First-principles data

EuAuSb (P63/mmc) by HSEsol => unit cell volume 158.6 Å³, number of formula units Z 2, volume per atom 26.43 Å³
FeTiB2O6 (P1) by r²SCAN+U => unit cell volume (Z = 2) 209.6 Å³
TaW2Mn4B4 (#139) by PBEsol => unit cell volume 223.5 Å³, number of formula units Z 2
AgMgGaTe3 (Cc) by r2SCAN => unit cell volume 762.2 Å³, number of atoms in the cell 24
Pt3Ag (#187) by WC => unit cell volume 61.96 Å³, number of atoms in the cell 4
BeCu2SiTe4 (I-4) by r²SCAN50+SOC => unit cell volume (16 atoms) 399.1 Å³
L21 Ni2MnIn by BEEF-vdW => unit cell volume 228.5 Å³, number of formula units Z 4, volume per atom 14.28 Å³
Ti7Zn2In3 (Fmmm) by r2SCAN => unit cell volume 855.4 Å³, number of formula units Z 4
CeRh2Ga2 (#129) by PBE => unit cell volume 186.2 Å³, number of atoms in the cell 10
Y4BiTe3 (#221) by r²SCAN+rVV10 => unit cell volume (Z = 1) 235.6 Å³
NaFeS2 (#122) by r2SCAN => unit cell volume 365.8 Å³, number of formula units Z 4, volume per atom 22.86 Å³
PbZnTe2 (R3m) by r²SCAN+rVV10 => unit cell volume (hexagonal axes, Z = 3) 389.4 Å³, volume per atom 32.45 Å³
Ge4SeTe3 (#123) by PBEsol => unit cell volume (8 atoms) 198.2 Å³
CsHf2P3 (#164) by r²SCAN+rVV10 => unit cell volume 139.1 Å³, number of formula units Z 1
C14 ScRu2 by r2SCAN => unit cell volume (Z = 4) 193.4 Å³
KCoMn2O6 (#162) by r²SCAN+U => unit cell volume 133.8 Å³, number of atoms in the cell 10
SbBP2 (#156) by HSE06 => unit cell volume (8 atoms) 156.8 Å³
Ba5Sr4Mg2 (#55) by r2SCAN => unit cell volume (22 atoms) 1212 Å³, volume per atom 55.10 Å³
Sc2HfSe4 (#65) by r2SCAN => unit cell volume (14 atoms) 314.9 Å³
CaTiF6 (#148) by SevenNet-l3i5 (machine-learned potential) => unit cell volume (hexagonal axes) 431.3 Å³, number of atoms in the cell 24, volume per atom 17.97 Å³
HfNbN2 (P-3m1) by PET-OMat-S (machine-learned potential) => unit cell volume (Z = 2) 90.22 Å³
Ti2CuAl2 (#160) by PBEsol => unit cell volume (hexagonal axes) 232.1 Å³, number of atoms in the cell 15
Zn3MnO4 (Pmmm) by rigid-ion Morse (force field) => unit cell volume (Z = 1) 76.07 Å³
FeSi (#14) by r2SCAN => unit cell volume (Z = 4) 87.60 Å³